Calculations on MnLi2F3 (P4/mmm) (transition: Néel) with r²SCAN fit to orders yield a mean-field T_N from exchange constants fitted to magnetic orderings of 465 K, a paramagnetic Curie temperature θ_p by total-energy mapping of magnetic orders of -527 K, a magnon bandwidth from energy mapping of 33 meV and a magnon velocity v_m by energy-mapping analysis of 7.4 km s⁻¹.